Formula & Space group & Case & Theory & Remark & Result \\
\hline
orthorhombic lead monoxide & - & [001] axis strained uniaxially by +0.8% & DFT (LDA) & doubtful & direction-averaged hole mass m_h (harmonic mean) 5.491 m_e \\
ZnPdPt2O6 & Cmmm & at 600 K & DFT (r2SCAN) & - & median mean free path of heat-carrying phonons 34 nm; median group velocity v_g of the heat carriers 3.0 km s⁻¹; median phonon scattering time for heat-carrying modes 8.8 ps \\
ThLiKTe3 & Cmcm & - & r2SCAN+rVV10 & - & E_f -1.39 eV atom⁻¹ \\
AlInAu3 & P2_1/m & - & DFT (r2SCAN) & - & reflectivity for light of wavelength 450 nm 75 %; reflectivity for light of wavelength 550 nm 76 %; reflectivity for light of wavelength 633 nm 77 %; reflectivity for light of wavelength 650 nm 78 % \\